{"compound": "D023 Pd3In", "method": "DFT-r2SCAN", "Pd c-axis RMS displacement at 298 K [Å]": 0.082, "rms displacement of Pd perpendicular to c at 298 K [Å]": 0.080, "In c-axis RMS displacement at 298 K [Å]": 0.077, "rms displacement of In perpendicular to c at 298 K [Å]": 0.079}
{"compound": "orthorhombic rubidium disulfide (Rb2S2)", "space_group": "#71", "method": "r²SCAN+rVV10", "rms displacement u_rms of Rb along [100] at T = 298 K [Å]": 0.188, "rms displacement of Rb along the b axis at 298 K [Å]": 0.167, "Rb c-axis RMS displacement at 298 K [Å]": 0.161, "rms displacement u_rms of S along [100] at T = 298 K [Å]": 0.191, "rms displacement of S along the b axis at 298 K [Å]": 0.153, "S c-axis RMS displacement at 298 K [Å]": 0.172}
{"compound": "BaAg2Sn2", "space_group": "I4/mmm", "method": "DFT-r2SCAN", "Ba c-axis RMS displacement at 298 K [Å]": 0.134, "rms displacement of Ba perpendicular to c at 298 K [Å]": 0.103, "Ag c-axis RMS displacement at 298 K [Å]": 0.134, "rms displacement of Ag perpendicular to c at 298 K [Å]": 0.173, "Sn c-axis RMS displacement at 298 K [Å]": 0.150, "rms displacement of Sn perpendicular to c at 298 K [Å]": 0.134}
{"compound": "Cs2MnP2O7", "space_group": "Pnma", "method": "r²SCAN+U", "rms displacement u_rms of P along [100] at T = 298 K [Å]": 0.118, "rms displacement of P along the b axis at 298 K [Å]": 0.097, "P c-axis RMS displacement at 298 K [Å]": 0.122, "rms displacement u_rms of O along [100] at T = 298 K [Å]": 0.142, "rms displacement of O along the b axis at 298 K [Å]": 0.152, "O c-axis RMS displacement at 298 K [Å]": 0.167}
{"compound": "monoclinic LaBiSe3", "space_group": "#11", "method": "r²SCAN+rVV10", "rms displacement u_rms of La along [100] at T = 298 K [Å]": 0.103, "rms displacement of La along the b axis at 298 K [Å]": 0.087, "La c-axis RMS displacement at 298 K [Å]": 0.110, "rms displacement u_rms of Bi along [100] at T = 298 K [Å]": 0.104, "rms displacement of Bi along the b axis at 298 K [Å]": 0.108, "Bi c-axis RMS displacement at 298 K [Å]": 0.119}
{"compound": "orthorhombic HoSeF", "space_group": "#62", "method": "DFT-r2SCAN", "rms displacement u_rms of F along [100] at T = 298 K [Å]": 0.159, "rms displacement of F along the b axis at 298 K [Å]": 0.080, "F c-axis RMS displacement at 298 K [Å]": 0.123}
{"compound": "tetragonal Cd4TeSe2S", "space_group": "#121", "method": "r²SCAN+rVV10", "Cd c-axis RMS displacement at 298 K [Å]": 0.146, "rms displacement of Cd perpendicular to c at 298 K [Å]": 0.147, "Te c-axis RMS displacement at 298 K [Å]": 0.132, "rms displacement of Te perpendicular to c at 298 K [Å]": 0.128, "Se c-axis RMS displacement at 298 K [Å]": 0.128, "rms displacement of Se perpendicular to c at 298 K [Å]": 0.127}
{"compound": "K2LiAlH6", "space_group": "R-3m", "method": "DFT-r2SCAN", "K c-axis RMS displacement at 298 K [Å]": 0.131, "rms displacement of K perpendicular to c at 298 K [Å]": 0.120, "Li c-axis RMS displacement at 298 K [Å]": 0.121, "rms displacement of Li perpendicular to c at 298 K [Å]": 0.141, "Al c-axis RMS displacement at 298 K [Å]": 0.094, "rms displacement of Al perpendicular to c at 298 K [Å]": 0.097}